DFT results

formula & symmetry & theory & remark & result \\
\hline
IrP2 & P21/c & r2SCAN & - & unit cell volume 183.2 Å³; number of atoms in the cell 12 \\
VSn2TaO8 & No. 71 & PBEsol & - & unit cell volume 556.0 Å³; number of formula units Z 4 \\
MnPdF4 & No. 113 & r2SCAN+U & - & unit cell volume (12 atoms) 163.1 Å³ \\
bcc In & - & PW91 & - & unit cell volume (2 atoms) 54.70 Å³ \\
Sc2Al3N5 & Imm2 & r2SCAN & - & unit cell volume 237.7 Å³; number of formula units Z 2 \\
ordered MgS0.25Se0.25Te0.5 & No. 38 & r2SCAN+SOC & - & unit cell volume 460.7 Å³; number of atoms in the cell 16 \\
WO3 & P21/c & HISS & - & unit cell volume 216.5 Å³; number of formula units Z 4 \\
kosmochlor (NaCrSi2O6) & - & vdW-DF3-opt2 & - & unit cell volume 421.6 Å³; number of formula units Z 4 \\
CaTi4S8 & No. 166 & PBE & - & unit cell volume (hexagonal axes) 832.0 Å³; number of atoms in the cell 39 \\
rhombohedral MoS2 & - & LDA & - & unit cell volume (hexagonal axes, Z = 3) 151.7 Å³ \\
Ti2(PO4)2(SeO4) & No. 9 & r2SCAN & - & unit cell volume (68 atoms) 939.1 Å³; volume per atom 13.81 Å³ \\
Mo5Si3C & No. 193 & r2SCAN & - & unit cell volume 238.9 Å³; number of atoms in the cell 18; volume per atom 13.27 Å³ \\
MgCd5 & No. 189 & PET-OMAD-S (machine-learned potential) & doubtful: it relaxed to a cell whose proportions differ from the given one's by over 8% & unit cell volume 123.0 Å³; number of atoms in the cell 6; volume per atom 20.51 Å³ \\
Ba4CaCu2Cr4F28 & No. 5 & r2SCAN+U & - & unit cell volume 1084 Å³; number of atoms in the cell 78 \\
ScGaO3 & R3c & SevenNet-l3i5 (machine-learned potential) & - & unit cell volume (hexagonal axes, Z = 6) 329.9 Å³ \\
InGeSb & No. 156 & HSE06 & - & unit cell volume 78.52 Å³; number of atoms in the cell 3 \\